GeSi3 in Amm2, +0.75% biaxial strain in the (11-20) plane; DFT-PBEsol; calculated ε(lowest unoccupied) − ε(highest occupied) 0.186 eV; calculated widest DOS gap near the Fermi level EF 0.373 eV
ScOsBe2B2 in Cmmm, ISPIN = 1; DFT (r2SCAN); bulk modulus B 177 GPa